When HfNi₂Ge₂ (#139) is calculated with PBEsol, the ab-plane ρ × λ is 12.77 10⁻¹⁶ Ω m², the ρλ along the c-axis is 7.690 10⁻¹⁶ Ω m², the ν_VRH is 0.355, the longitudinal sound speed in the polycrystalline material is 4.853 km/s, the polycrystalline transverse sound velocity is 2.303 km/s and the Debye temperature from elastic constants is 317.9 K.

We ran PBEsol on Nb2MoZn (P4/mmm) and found that its ab-plane ρ × λ is 13.10 10⁻¹⁶ Ω m², its ρλ along the c-axis is 16.13 10⁻¹⁶ Ω m², its ν_VRH is 0.317, its longitudinal sound speed in the polycrystalline material is 5.723 km/s, its polycrystalline transverse sound velocity is 2.960 km/s and its Debye temperature from elastic constants is 391.3 K.

When L10 IrTi is calculated with optB88-vdW, the ab-plane ρ × λ is 6.967 10⁻¹⁶ Ω m² and the ρλ along the c-axis is 5.232 10⁻¹⁶ Ω m².

We ran r2SCAN+rVV10 on nickel disilicide (#225) (+3.6% biaxial strain in the (111) plane) and found that its ab-plane ρ × λ is 11.83 10⁻¹⁶ Ω m², its ρλ along the c-axis is 15.38 10⁻¹⁶ Ω m², its strain-induced change in total energy is 30.83 meV atom⁻¹ and its mean biaxial stress (tension positive) is 9.982 GPa.

When Mo₃V₂ (#166) is calculated with PBEsol, the ab-plane ρ × λ is 7.289 10⁻¹⁶ Ω m², the ρλ along the c-axis is 7.694 10⁻¹⁶ Ω m², the ν_VRH is 0.330, the longitudinal sound speed in the polycrystalline material is 6.439 km/s, the polycrystalline transverse sound velocity is 3.242 km/s and the Debye temperature from elastic constants is 445.7 K.

When Cu₄NiRu (#123) is calculated with PBEsol, the ab-plane ρ × λ is 6.282 10⁻¹⁶ Ω m², the ρλ along the c-axis is 15.69 10⁻¹⁶ Ω m², the ν_VRH is 0.343, the longitudinal sound speed in the polycrystalline material is 5.480 km/s, the polycrystalline transverse sound velocity is 2.680 km/s and the Debye temperature from elastic constants is 396.6 K.

When Y₂SrP (#166) is calculated with r²SCAN, the ab-plane ρ × λ is 18.08 10⁻¹⁶ Ω m² and the ρλ along the c-axis is 61.20 10⁻¹⁶ Ω m².

We ran r²SCAN on ZnHfAl (#107) (on the lattice of MgHfZn) and found that its ab-plane ρ × λ is 11.42 10⁻¹⁶ Ω m² and its ρλ along the c-axis is 14.19 10⁻¹⁶ Ω m².

We ran r²SCAN on Al₂CuAg (#139) (on the lattice of AgCuZn2) and found that its ab-plane ρ × λ is 8.610 10⁻¹⁶ Ω m² and its ρλ along the c-axis is 7.614 10⁻¹⁶ Ω m².

When RuCu2Al3 (P4/mmm) is calculated with PBEsol, the ab-plane ρ × λ is 13.13 10⁻¹⁶ Ω m², the ρλ along the c-axis is 21.91 10⁻¹⁶ Ω m², the ν_VRH is 0.269, the longitudinal sound speed in the polycrystalline material is 6.414 km/s, the polycrystalline transverse sound velocity is 3.608 km/s and the Debye temperature from elastic constants is 508.0 K.

When CuNi₂Zr (#119) is calculated with r²SCAN, the ab-plane ρ × λ is 12.27 10⁻¹⁶ Ω m² and the ρλ along the c-axis is 32.67 10⁻¹⁶ Ω m².